[DFT (PBE)] HfV3O8 (P2/m) (remark: another spin order may be lower): net magnetic moment = 3.0 μB per formula unit